Simulation summary

Within PBE, Fe4Co3Ni (P4/mmm) is found to have a unit cell volume of 92.03 Å³ and a number of atoms in the cell of 8.
Within MACE-MPA-0 (machine-learned potential), Ca2ZnO3 (Immm) is found to have a cell volume V (Z = 2) of 153.1 Å³.
TiNbSi2 (Immm) was studied in PET-MAD-S 1.6 (machine-learned potential), where its volume of the conventional unit cell (Z = 2) equals 120.9 Å³.
Be8HgCd7Ge16P32 (I-4) was studied in r2SCANh, where its unit cell volume (128 atoms) equals 2531 Å³ and its volume per atom equals 19.77 Å³.